Simulation summary

| Crystal | Space group | Method | Remark | Result |
|---|---|---|---|---|
| Ir4GeSi3 | Pm | revPBE | - | cell volume V (8 atoms) 119.9 Å³; volume per atom 14.99 Å³ |
| Ag2In4Ni2Bi3Sb | C2 | MACE-MPA-0 (machine-learned potential) | - | cell volume V 551.8 Å³; number of formula units Z 2; volume per atom 22.99 Å³ |
| antifluorite magnesium plumbide | - | r2SCAN meta-GGA | - | unit cell volume 322.5 Å³; number of formula units Z 4 |
| Ti2MnSn | Fm-3m | DFT (PBE) | doubtful | unit cell volume (Z = 4) 258.4 Å³ |
| Ca2PdNiZn | Imm2 | HSE06 hybrid DFT | - | cell volume 206.2 Å³; number of formula units Z 2 |
| lithium ferrite | R3m | HSE06 hybrid DFT | - | volume of the unit cell (hexagonal axes) 875.3 Å³; number of formula units Z 6 |
| KCoSe2 | R3m | mBEEF | - | unit cell volume (hexagonal axes, Z = 3) 257.4 Å³ |
| LiMo3S6 | P-3m1 | PBE+D3(BJ) | - | cell volume (Z = 1) 158.7 Å³ |
| NbNi2In | P4/mmm | PET-OMat-S (machine-learned potential) | - | volume of the unit cell (Z = 1) 61.82 Å³ |
| FeNi2Ge | Fm-3m | DFT (PBEsol) | - | unit-cell volume (Z = 4) 183.7 Å³ |
| C54 RuAl2 | - | DFT-LDA | - | cell volume V (24 atoms) 321.4 Å³ |
| ilmenite-type LiAsO3 | R-3 | vdW-DF-cx | - | unit cell volume (hexagonal axes, Z = 6) 296.8 Å³; volume per atom 9.892 Å³ |
| La6Sn3S2 | I4/mmm | MACE-MPA-0 (machine-learned potential) | - | unit cell volume (22 atoms) 757.9 Å³ |
| MgAl4Te7 | Imm2 | HSEsol | - | unit cell volume (Z = 2) 758.6 Å³ |
| MgGa2Ge | P4/mmm | r2SCAN meta-GGA | - | cell volume V (Z = 1) 72.24 Å³ |
| cubic potassium antimonide | Fm-3m | SCAN | - | cell volume V (Z = 4) 595.1 Å³ |
| HfTa5Ag2 | P-4m2 | r2SCAN meta-GGA | - | unit cell volume 145.1 Å³; number of atoms in the cell 8 |
| ThCr2Si2-type Ba-122 | - | SCAN | doubtful: a missing or small moment may come from starting with too little spin, or none | volume of the unit cell (10 atoms) 192.1 Å³; volume per atom 19.21 Å³ |
| OsGaOCl4 | C2/m | r²SCAN+rVV10 | - | volume of the unit cell 284.7 Å³; number of atoms in the cell 14 |
| TaNbRu4Ni2 | I4/mmm | optB86b-vdW | - | unit cell volume 220.3 Å³; number of formula units Z 2; volume per atom 13.77 Å³ |
| MoPt | P4/mmm | optB88-vdW | - | unit-cell volume (Z = 1) 30.90 Å³ |
| In3Ga2B2P7 | R3m | r²SCAN+SOC | - | cell volume (hexagonal axes) 842.5 Å³; number of formula units Z 3 |
| Be2PH | P2_1/m | r²SCAN+rVV10 | - | volume of the conventional unit cell 88.00 Å³; number of formula units Z 2 |
| Fe2Pd3Ni3 | Pmmm | EAM (force field) | - | unit-cell volume (Z = 1) 102.1 Å³; volume per atom 12.77 Å³ |